Calculated properties

## SrRh₆Sn₆ [Immm]
r²SCAN results
calculated fundamental gap including spin–orbit effects: 0.00 eV

## Cu3SbTe4 [Pmn21]
HSE06 results
calculated fundamental gap including spin–orbit effects: 0.00 eV

## Ca₂Mg₃Ir₂Ga [Cm]
r²SCAN results
calculated fundamental gap including spin–orbit effects: 0.00 eV

## Ni₂AuSe₃ [P3̄m1]
r²SCAN results
calculated fundamental gap including spin–orbit effects: 0.00 eV

## La2Pd3PtAs4 [P-4m2]
HSE06 results
calculated fundamental gap including spin–orbit effects: 0.00 eV

## InSn₃Te₄ [P4/mmm]
r2SCAN+rVV10 results
calculated fundamental gap including spin–orbit effects: 0.00 eV

## YMg3Pt2 [C2/m]
r²SCAN results
calculated fundamental gap including spin–orbit effects: 0.00 eV

## Sc₂WNi₉ [P4/mmm]
r²SCAN results
calculated fundamental gap including spin–orbit effects: 0.00 eV

## BaₓSr₁₋ₓCu₂O₂ (x = 0.875) [I4₁/amd], randomly mixed alloy
HSE06 results
calculated fundamental gap including spin–orbit effects: 2.61 eV
calculated bowing parameter b of the energy gap: 0.14 eV

## Au₄In₂BiSb [I4/mmm]
HSE06 results
calculated fundamental gap including spin–orbit effects: 0.00 eV

## Y₃AsTe₂ [Immm]
HSE06 results
calculated fundamental gap including spin–orbit effects: 0.00 eV

## Ba2Pt6SiP [R-3m]
r²SCAN results
calculated fundamental gap including spin–orbit effects: 0.00 eV

## RuIr2Te6 [C2/m]
HSE06 results
calculated fundamental gap including spin–orbit effects: 0.00 eV

## NdTa₃O₉ [Pmc2₁]
HSE06 results
remark: 4f levels left out
calculated fundamental gap including spin–orbit effects: 4.00 eV

## Co₃IrTe₈ [C2/m]
r2SCAN+rVV10 results
calculated fundamental gap including spin–orbit effects: 0.00 eV

## TaRuAu [I4mm]
r²SCAN results
calculated fundamental gap including spin–orbit effects: 0.00 eV